formula  space group  method  result
Mn4WV  F-43m  DFT-r2SCAN  unsigned on-site spin magnetic moment (V, w/ SOC) 0.87 Bohr magnetons; unsigned on-site spin magnetic moment (Mn, w/ SOC) 2.13 Bohr magnetons; net μ_spin (SOC) 1.06 μB per formula unit
Au2Pd7  P-31m  DFT-r2SCAN  unsigned on-site spin magnetic moment (Pd, w/ SOC) 0.25 Bohr magnetons; net μ_spin (SOC) 1.72 μB per formula unit
VSnCaF6  P-31c  r2SCAN+U  unsigned on-site spin magnetic moment (V, w/ SOC) 2.28 Bohr magnetons; net μ_spin (SOC) 3.00 μB per formula unit
MnW4Nb5  P4/mmm  DFT-r2SCAN  unsigned on-site spin magnetic moment (Mn, w/ SOC) 2.60 Bohr magnetons; net μ_spin (SOC) 1.05 μB per formula unit